Simulation summary

a-B0.55Al0.24Ge0.12Si0.09O1.6
functional: r2SCAN+rVV10
remark: a learned potential made the glass; the cells have voids
longitudinal speed of sound: 4.71 km/s
transverse speed of sound: 2.70 km/s